r2SCAN, harmonic predicts that monoclinic Tl₂Cd₂TeO₆ [C2/m, no. 12] has a ratio of the lowest phonon gap's upper edge to its lower (1 if there is no gap) by r2SCAN of 1.04, a zero-point energy by r2SCAN of 50.0 meV per atom and a vibrational entropy at 298 K by r2SCAN of 334 J/(mol K).